Ir2VGa (I4/mmm) was studied in r2SCAN meta-GGA, where its free-carrier plasma frequency equals 3.75 eV, its rms band velocity at the Fermi level equals 3.53 ×10⁵ m/s, its product of resistivity and mean free path equals 15.3 ×10⁻¹⁶ Ω m², its plasma frequency along the direction where it is lowest equals 2.64 eV, its ħω_p (max) equals 5.31 eV and its ρλ product along the best axis equals 8.68 ×10⁻¹⁶ Ω m².